TiFe3Ga2 in P4/mmm was studied in PET-OMat-S (machine-learned potential), where its unit-cell volume equals 74.69 Å³, its number of formula units Z equals 1 and its volume per atom equals 12.45 Å³.
Within rev-vdW-DF2, cubic SrF2 in Fm-3m is found to have a cell volume V of 196.0 Å³ and a number of atoms in the cell of 12.